Q: What does PET-MAD-S 1.6 (machine-learned potential) give for ScAgHfSe4 (Imma)?
A: The volume of the conventional unit cell (Z = 4) is 700.8 Å³ and the volume per atom is 25.03 Å³.